| crystal | symmetry | functional | reflectance at 450 nm [%] | reflectance at 550 nm [%] | reflectance at 633 nm [%] | reflectance at 650 nm [%] |
|---|---|---|---|---|---|---|
| IrPt₂Zn₄ | Cmmm, No. 65 | r2SCAN | 55 | 64 | 65 | 64 |
| Sc₂Se₄Y | Cmcm, No. 63 | r2SCAN | 29 | 21 | 18 | 17 |
| AuNNbTi₂ | P4/mmm, No. 123 | r2SCAN | 54 | 56 | 58 | 57 |
| Ba₄Hg₃Tl | I4/mmm, No. 139 | r2SCAN | 68 | 65 | 65 | 65 |